| Compound | Symmetry | System | Functional | Remark | Result |
|---|---|---|---|---|---|
| Sc₃Pd₂Ag | P4/mmm | - | r2SCAN meta-GGA | - | reflectance at a wavelength of 450 nm 23 %; reflectance at a wavelength of 550 nm 39 %; reflectance at a wavelength of 633 nm 56 %; reflectance at a wavelength of 650 nm 59 % |
| CuFeBr₂I₂ | P1 | -1% biaxial strain in the (010) plane | r2SCAN meta-GGA | doubtful | reciprocal of the direction-averaged inverse hole effective mass 1.833 m_e |
| phase III anhydrous sodium sulfate | - | - | r²SCAN shifted to the HSE06 gap | - | photon energy at which the direct absorption coefficient reaches 1 μm⁻¹ 8.56 eV; calculated absorption edge offset above Eg 1.46 eV; photon energy at which the direct absorption coefficient reaches 10 μm⁻¹ 9.31 eV; absorption coefficient at 589 nm from direct transitions 0.00 per μm; maximum theoretical PV efficiency for a 0.5-micrometer-thick absorber (direct absorption only) 0.0 % |
| SrNi2Sn2 | P4/nmm | (101) surface, ending in 2 Sr over NiSn | r2SCAN meta-GGA | - | electron work function 2.19 eV |
| Y₂FeAl₄Ge₂ (101) | I4/mmm | Al termination above Ge | r2SCAN meta-GGA | - | surface relaxation Δz of the outer Al atoms (relative to the slab center, outward positive) -0.11 Å |
| Ba₄Pt₂I | R3̄m | - | r²SCAN+rVV10 | - | free-carrier plasma energy without interband screening 2.37 eV; minimum Drude plasma frequency over polarization directions 1.19 eV; energy of the lowest-lying plasmon 5.09 eV; plasmonic figure of merit −ε′/ε″ at 633 nm 0.21; fraction of incident sunlight absorbed by an opaque specimen 62 %; daylight transmission at 10 nm thickness 74 % |
| Na₂Rh₂NpS₆ | C2/m | - | HSE06 hybrid DFT | - | calculated Eg 2.04 eV |
| Mn3FeAl4 | P4/mmm | -3% uniaxial strain along [001] | PET-OMat-S (machine-learned potential) | doubtful: it relaxed to a cell whose proportions differ from the given one's by over 8% | E_strain 1.456 meV per atom; axial stress under uniaxial loading (tensile positive) -0.947 GPa |